First-principles data

LaTi₄N₆ (Cmcm)
functional: r2SCAN
convex hull distance ΔE_hull: 7 meV atom⁻¹
atomization energy per atom: 6.42 eV/atom
density of states at the Fermi level: 0.22 per eV per atom
band value of the electronic specific heat coefficient: 5.6 mJ/(mol K²)
D_calc: 5.70 g cm⁻³

La₃CSe₂ (C2/c)
functional: r2SCAN+rVV10
convex hull distance ΔE_hull: 34 meV atom⁻¹
atomization energy per atom: 5.89 eV/atom
density of states at the Fermi level: 0.34 per eV per atom
band value of the electronic specific heat coefficient: 4.86 mJ/(mol K²)
D_calc: 6.25 g cm⁻³

YPd₁₄Au (P4/mmm)
functional: r2SCAN
convex hull distance ΔE_hull: 13 meV atom⁻¹
atomization energy per atom: 4.29 eV/atom
density of states at the Fermi level: 1.31 per eV per atom
band value of the electronic specific heat coefficient: 49.3 mJ/(mol K²)
D_calc: 11.8 g cm⁻³
energy of formation including the spin-orbit interaction: -0.232 eV/atom

CuMn₃(PO₄)₄ (Pm)
functional: r2SCAN+U
convex hull distance ΔE_hull: 32 meV atom⁻¹
density of states at the Fermi level: 0.09 per eV per atom
band value of the electronic specific heat coefficient: 5.0 mJ/(mol K²)
D_calc: 3.78 g cm⁻³

Y₃Al₂Ge₄ (C2/m)
functional: r2SCAN
convex hull distance ΔE_hull: 0.0 meV atom⁻¹
atomization energy per atom: 4.63 eV/atom
density of states at the Fermi level: 0.37 per eV per atom
band value of the electronic specific heat coefficient: 7.74 mJ/(mol K²)
D_calc: 5.22 g cm⁻³

Mn3Rh5B2 (P4/mbm)
functional: r2SCAN
convex hull distance ΔE_hull: 0.0 meV atom⁻¹
atomization energy per atom: 5.42 eV/atom
density of states at the Fermi level: 0.40 per eV per atom
band value of the electronic specific heat coefficient: 9.5 mJ/(mol K²)
D_calc: 9.21 g cm⁻³

HfZrPd₄Ga₂ (P6̄m2)
functional: r2SCAN
convex hull distance ΔE_hull: 29 meV atom⁻¹
atomization energy per atom: 5.04 eV/atom
density of states at the Fermi level: 0.58 per eV per atom
band value of the electronic specific heat coefficient: 11.04 mJ/(mol K²)
D_calc: 10.23 g cm⁻³
energy of formation including the spin-orbit interaction: -0.773 eV/atom

Sc₂Hf₄C₃S₃ (C2/c)
functional: r2SCAN
convex hull distance ΔE_hull: 42 meV atom⁻¹
atomization energy per atom: 6.96 eV/atom
density of states at the Fermi level: 0.36 per eV per atom
band value of the electronic specific heat coefficient: 10.2 mJ/(mol K²)
D_calc: 8.65 g cm⁻³
energy of formation including the spin-orbit interaction: -1.525 eV/atom